Calculated properties

La<sub>2</sub>MnTiS<sub>6</sub> (P2<sub>1</sub>/c, monoclinic)
functional: r2SCAN shifted to the HSE06 gap
index of refraction at 61° to the a-axis for a wavelength of 589 nm: 3.45
RI at 589 nm (41° from the c axis): 3.76
n(589 nm) at 35° from the b axis: 3.98

LiEuP<sub>3</sub>O<sub>9</sub> (P-1, triclinic)
functional: r2SCAN
separation of the two highest valence bands in the VBM spin channel: 0.00 eV

Ca<sub>3</sub>VCl<sub>8</sub> (R-3m, rhombohedral)
functional: r2SCAN+U+rVV10
separation of the two highest valence bands in the VBM spin channel: 0.03 eV

CsKTeF<sub>6</sub> (P312, trigonal)
functional: r2SCAN
electron band mass: 1.89 m₀

Na4ScRh3O8 (R-3m)
functional: r2SCAN
conduction-band effective mass parallel to the ab plane: 0.94 m₀
effective electron mass in the c direction: 1.2 m₀

RbKBrI (P4/mmm, tetragonal), +1.6% biaxial strain in the (110) plane
functional: PBEsol
remark: without LO-TO splitting
top zone-centre optical mode: 117 1/cm

PtS2 (R-3m), interstitial Pt, in the growth that favours it most
functional: r2SCAN+rVV10 with HSE06 band edges
formation energy E<sub>f</sub> of the defect with charge -1 for a Fermi level at the top of the valence band: 2.98 eV
formation energy E<sub>f</sub> of the defect with charge -2 for a Fermi level at the top of the valence band: 4.67 eV

Ba2ZrTiO6 (Fm-3m)
functional: DD-r2SCANH with spin-orbit coupling
DD-r2SCANH minimum direct gap minus fundamental gap: 0.00 eV